Computed values

Task: estimate the DFT (r2SCAN) result for TiPd$_6$Sn in #123.
Answer: Fermi-level DOS projected onto Ti 3d orbitals (per eV per Ti atom) 0.43, Fermi-level DOS projected onto Pd 4d orbitals (per eV per Pd atom) 0.11, Fermi-level DOS projected onto Sn 5s orbitals (per eV per Sn atom) 0.019 and Fermi-level DOS projected onto Sn 5p orbitals (per eV per Sn atom) 0.36

Q: What does DFT (r2SCAN) give for ZrNb$_3$ in #63?
A: The Fermi-level DOS projected onto Zr 4d orbitals (per eV per Zr atom) is 1.08 and the Fermi-level DOS projected onto Nb 4d orbitals (per eV per Nb atom) is 1.11.

Task: estimate the DFT (r2SCAN) result for Ca$_2$NiN$_2$ in #12.
Answer: Fermi-level DOS projected onto Ca 3d orbitals (per eV per Ca atom) 0.025, Fermi-level DOS projected onto Ni 3d orbitals (per eV per Ni atom) 0.14 and Fermi-level DOS projected onto N 2p orbitals (per eV per N atom) 0.072

Task: estimate the DFT (r2SCAN) result for UPu5P6 in C2/m.
Answer: Fermi-level DOS projected onto U 6d orbitals (per eV per U atom) 0.18, Fermi-level DOS projected onto U 5f orbitals (per eV per U atom) 1.29, Fermi-level DOS projected onto Pu 6d orbitals (per eV per Pu atom) 0.18, Fermi-level DOS projected onto Pu 5f orbitals (per eV per Pu atom) 0.81 and Fermi-level DOS projected onto P 3p orbitals (per eV per P atom) 0.050

Q: What does r2SCAN+rVV10 give for FrYbS2 in R-3m?
A: The Fermi-level DOS projected onto Yb 5d orbitals (per eV per Yb atom) is 0.005, the Fermi-level DOS projected onto Yb 4f orbitals (per eV per Yb atom) is 1.15 and the Fermi-level DOS projected onto S 3p orbitals (per eV per S atom) is 0.16.

Task: estimate the DFT (r2SCAN) result for Ag$_2$PO$_4$ in #70.
Answer: Fermi-level DOS projected onto Ag 4d orbitals (per eV per Ag atom) 0.47, Fermi-level DOS projected onto P 3p orbitals (per eV per P atom) 0.010 and Fermi-level DOS projected onto O 2p orbitals (per eV per O atom) 0.19

Task: estimate the DFT (r2SCAN) result for Hf$_2$Nb$_4$Ga$_3$C$_3$ in #15.
Answer: Fermi-level DOS projected onto Hf 5d orbitals (per eV per Hf atom) 0.32, Fermi-level DOS projected onto Nb 4d orbitals (per eV per Nb atom) 0.52, Fermi-level DOS projected onto Ga 4s orbitals (per eV per Ga atom) 0.009, Fermi-level DOS projected onto Ga 4p orbitals (per eV per Ga atom) 0.15 and Fermi-level DOS projected onto C 2p orbitals (per eV per C atom) 0.060

Q: What does DFT (r2SCAN) give for CaY$_2$Ni$_4$In$_2$ in #12?
A: The Fermi-level DOS projected onto Ca 3d orbitals (per eV per Ca atom) is 0.22, the Fermi-level DOS projected onto Y 4d orbitals (per eV per Y atom) is 0.64, the Fermi-level DOS projected onto Ni 3d orbitals (per eV per Ni atom) is 0.54, the Fermi-level DOS projected onto In 5s orbitals (per eV per In atom) is 0.035 and the Fermi-level DOS projected onto In 5p orbitals (per eV per In atom) is 0.55.

Q: What does DFT (r2SCAN) give for Nb$_2$PdPt$_9$ in #123?
A: The Fermi-level DOS projected onto Nb 4d orbitals (per eV per Nb atom) is 0.40, the Fermi-level DOS projected onto Pd 4d orbitals (per eV per Pd atom) is 0.77 and the Fermi-level DOS projected onto Pt 5d orbitals (per eV per Pt atom) is 0.52.

Task: estimate the r2SCAN+rVV10 result for AgS4 in C2/m.
Answer: Fermi-level DOS projected onto Ag 4d orbitals (per eV per Ag atom) 0.11 and Fermi-level DOS projected onto S 3p orbitals (per eV per S atom) 0.20

Task: estimate the DFT (r2SCAN) result for PuPt2Si2 in P4/nmm.
Answer: Fermi-level DOS projected onto Pu 6d orbitals (per eV per Pu atom) 0.47, Fermi-level DOS projected onto Pu 5f orbitals (per eV per Pu atom) 2.19, Fermi-level DOS projected onto Pt 5d orbitals (per eV per Pt atom) 0.29 and Fermi-level DOS projected onto Si 3p orbitals (per eV per Si atom) 0.27

Q: What does r2SCAN+rVV10 give for Ba$_3$Pd$_2$Sb$_4$ in #12?
A: The Fermi-level DOS projected onto Ba 5d orbitals (per eV per Ba atom) is 0.30, the Fermi-level DOS projected onto Pd 4d orbitals (per eV per Pd atom) is 0.30, the Fermi-level DOS projected onto Sb 5s orbitals (per eV per Sb atom) is 0.019 and the Fermi-level DOS projected onto Sb 5p orbitals (per eV per Sb atom) is 0.44.

Q: What does DFT (r2SCAN) give for Y$_2$MgIr$_2$ in #15?
A: The Fermi-level DOS projected onto Y 4d orbitals (per eV per Y atom) is 0.39 and the Fermi-level DOS projected onto Ir 5d orbitals (per eV per Ir atom) is 0.27.

Task: estimate the DFT (r2SCAN) result for BaCu$_2$Al$_3$ in #63.
Answer: Fermi-level DOS projected onto Ba 5d orbitals (per eV per Ba atom) 0.34, Fermi-level DOS projected onto Cu 3d orbitals (per eV per Cu atom) 0.058 and Fermi-level DOS projected onto Al 3p orbitals (per eV per Al atom) 0.22

Q: What does DFT (r2SCAN) give for Y$_4$Ag$_3$Zn in #25?
A: The Fermi-level DOS projected onto Y 4d orbitals (per eV per Y atom) is 1.28, the Fermi-level DOS projected onto Ag 4d orbitals (per eV per Ag atom) is 0.045 and the Fermi-level DOS projected onto Zn 3d orbitals (per eV per Zn atom) is 0.011.

Task: estimate the DFT (r2SCAN) result for NiIrGaAl in #99.
Answer: Fermi-level DOS projected onto Ni 3d orbitals (per eV per Ni atom) 0.49, Fermi-level DOS projected onto Ir 5d orbitals (per eV per Ir atom) 0.39, Fermi-level DOS projected onto Ga 4s orbitals (per eV per Ga atom) 0.036, Fermi-level DOS projected onto Ga 4p orbitals (per eV per Ga atom) 0.18 and Fermi-level DOS projected onto Al 3p orbitals (per eV per Al atom) 0.17

Task: estimate the DFT (r2SCAN) result for La3Mg2Ni4 in C2/m.
Answer: Fermi-level DOS projected onto La 5d orbitals (per eV per La atom) 0.70, Fermi-level DOS projected onto La 4f orbitals (per eV per La atom) 0.053 and Fermi-level DOS projected onto Ni 3d orbitals (per eV per Ni atom) 0.35

Task: estimate the DFT (r2SCAN) result for LaMg$_4$Zn$_2$ in #136.
Answer: Fermi-level DOS projected onto La 5d orbitals (per eV per La atom) 1.43, Fermi-level DOS projected onto La 4f orbitals (per eV per La atom) 0.077 and Fermi-level DOS projected onto Zn 3d orbitals (per eV per Zn atom) 0.005

Q: What does DFT (r2SCAN) give for Mg$_3$Ga$_8$ in #71?
A: The Fermi-level DOS projected onto Ga 4s orbitals (per eV per Ga atom) is 0.068 and the Fermi-level DOS projected onto Ga 4p orbitals (per eV per Ga atom) is 0.26.

Task: estimate the DFT (r2SCAN) result for ScAuAs$_2$ in #129.
Answer: Fermi-level DOS projected onto Sc 3d orbitals (per eV per Sc atom) 0.27, Fermi-level DOS projected onto Au 5d orbitals (per eV per Au atom) 0.10, Fermi-level DOS projected onto As 4s orbitals (per eV per As atom) 0.025 and Fermi-level DOS projected onto As 4p orbitals (per eV per As atom) 0.40

Q: What does DFT (r2SCAN) give for La$_2$Pt$_3$Ge$_4$Si in #115?
A: The Fermi-level DOS projected onto La 5d orbitals (per eV per La atom) is 0.41, the Fermi-level DOS projected onto La 4f orbitals (per eV per La atom) is 0.096, the Fermi-level DOS projected onto Pt 5d orbitals (per eV per Pt atom) is 0.23, the Fermi-level DOS projected onto Ge 4s orbitals (per eV per Ge atom) is 0.060, the Fermi-level DOS projected onto Ge 4p orbitals (per eV per Ge atom) is 0.28 and the Fermi-level DOS projected onto Si 3p orbitals (per eV per Si atom) is 0.13.

Q: What does DFT (r2SCAN) give for ZrFeP in P-62m?
A: The Fermi-level DOS projected onto Zr 4d orbitals (per eV per Zr atom) is 0.40, the Fermi-level DOS projected onto Fe 3d orbitals (per eV per Fe atom) is 0.45 and the Fermi-level DOS projected onto P 3p orbitals (per eV per P atom) is 0.068.

Q: What does DFT (r2SCAN) give for Sr$_2$Pt$_3$AgGa$_4$ in #115?
A: The Fermi-level DOS projected onto Sr 4d orbitals (per eV per Sr atom) is 0.49, the Fermi-level DOS projected onto Pt 5d orbitals (per eV per Pt atom) is 0.30, the Fermi-level DOS projected onto Ag 4d orbitals (per eV per Ag atom) is 0.074, the Fermi-level DOS projected onto Ga 4s orbitals (per eV per Ga atom) is 0.070 and the Fermi-level DOS projected onto Ga 4p orbitals (per eV per Ga atom) is 0.55.

Q: What does DFT (r2SCAN) give for CoFeSe$_4$ in #14?
A: The Fermi-level DOS projected onto Co 3d orbitals (per eV per Co atom) is 0.51, the Fermi-level DOS projected onto Fe 3d orbitals (per eV per Fe atom) is 0.42 and the Fermi-level DOS projected onto Se 4p orbitals (per eV per Se atom) is 0.17.